According to PBEsol, rhombohedral AlInO3 (R3) has a unit cell volume (hexagonal axes, Z = 6) of 336.4 Å³.

At the PBEsol level, Mg2ZnCdO4 (C2/m) shows a unit cell volume of 166.1 Å³ and a number of atoms in the cell of 16.

According to PBEsol, monoclinic ZnCd2PbSe4 (Cm) has a unit cell volume of 449.7 Å³ and a number of atoms in the cell of 16.

At the r²SCAN level, monoclinic Sr6O5S (C2/m) shows a unit cell volume (24 atoms) of 452.9 Å³ and a volume per atom of 18.87 Å³.

According to r2SCAN+U, triclinic Fe2MnLiO4 (P-1) has a unit cell volume (Z = 1) of 77.60 Å³.

At the r²SCAN level, Sc2GaS4 (C2/m) shows a unit cell volume of 632.8 Å³ and a number of formula units Z of 4.

According to Hartree-Fock+SOC, rhombohedral Hg5Se3Te2 (R3m) has a unit cell volume (hexagonal axes) of 1009 Å³ and a number of formula units Z of 3.

At the HSE06 level, rhombohedral ReTa3Cs2O12 (R3m) shows a unit cell volume (hexagonal axes) of 852.7 Å³, a number of atoms in the cell of 54 and a volume per atom of 15.79 Å³.

According to r²SCAN, PdAuGe2 (P21/m) has a unit cell volume (Z = 2) of 140.1 Å³.

According to MACE-MPA-0 (machine-learned potential), Ba2CaTa3O9 (P4/mmm) has a unit cell volume (15 atoms) of 205.9 Å³.

According to LDA, trigonal Al2In2AsP3 (P3m1) has a unit cell volume of 184.4 Å³ and a number of formula units Z of 1.

At the PBEsol level, trigonal ZnMgO2 (P-3m1) shows a unit cell volume of 114.6 Å³ and a number of formula units Z of 3.

At the r2SCAN+rVV10 level, cubic BaNa6Cl8 (Fm-3m) shows a unit cell volume (Z = 4) of 1475 Å³.

According to PET-OMAD-S (machine-learned potential), orthorhombic PtCaGe (Imm2) has a unit cell volume (Z = 4) of 232.6 Å³.

At the MEAM (force field) level, orthorhombic YMg5 (Cmmm) shows a unit cell volume of 289.3 Å³, a number of formula units Z of 2 and a volume per atom of 24.11 Å³.

At the WC level, hexagonal Ag3Mg2Ba (P6/mmm) shows a unit cell volume of 140.0 Å³, a number of formula units Z of 1 and a volume per atom of 23.34 Å³.